Calculated properties

Within DFT-PBE, cubic CsF3Sn (space group P213) is found to have a density ρ of 3.61 g/cm³, a signed distance to the hull of all other phases (positive above) of 27 meV/atom and a cohesion energy of 3.97 eV/atom.
When CeN (Fm-3m) is measured, the density is 7.89 g/cm³ (cubic, 298 K) and the cohesive energy is 293 kcal/mol, or 6.35 eV per atom (six-coordinate structure). CeN (space group Fm-3m) was studied in DFT-r2SCAN, where its density ρ equals 7.81 g/cm³, its signed distance to the hull of all other phases (positive above) equals -167 meV/atom, its cohesion energy equals 6.08 eV/atom and its electronic density of states at the Fermi level N(EF) equals 0.88 per eV per atom.
rhombohedral I2Sn2Te (space group R-3m) was studied in r2SCAN+rVV10, where its density ρ equals 5.54 g/cm³, its signed distance to the hull of all other phases (positive above) equals 13 meV/atom and its cohesion energy equals 2.88 eV/atom.
SrMgIn4P4 (space group R-3m) was studied in DFT-PBE, where its ΔEf equals -0.4 eV/atom.